Calculations on Al₂BInN₃P (space group Amm2) with DFT (r2SCAN) yield a formation energy of -0.76 eV per atom.

With r2SCAN+D3(BJ), we obtain for KCN (space group Pmmn) a volume of 22.1 Å³ per atom.

With DFT (r2SCAN), we obtain for Nb₃Te₄ (space group P6₃/m) a resistivity rise at 300 K of 0.35 % per K, a resistivity at 77 K of 90 μΩ cm, a resistivity of 8nm wire along best of three axes at 300 K of 170 μΩ cm, a current weighted mean free path at 300 K of 1.3 nm, a Drude lifetime at 300 K of 3.9 fs and an electronic thermal conductivity by Wiedemann Franz at 300 K of 1.6 W/(m K).

Calculations on p-type carriers in CdPSbSn (space group Cc) with r2SCAN + SOC (remark: The undoped crystal's own electrons and holes change the coefficient by 10 μV/K or more up to 10¹⁸ per cm³ at 600 K and up to 10¹⁹ at 900 K, and the second set's often at heavier doping and lower temperature too. Those values, of which some even have their sign reversed, hang on the gap, and on giving electrons and holes the same relaxation time. r2SCAN usually makes a gap too narrow. HSE06 gives these bands a gap of 0.56 eV) yield a Seebeck coefficient at 300 K (doping 1e+18 per cm³) of 341 μV/K, a Seebeck coefficient at 300 K (doping 1e+19 per cm³) of 184 μV/K, a Seebeck coefficient at 300 K (doping 1e+20 per cm³) of 95 μV/K and a Seebeck coefficient at 300 K (doping 1e+21 per cm³) of 37 μV/K.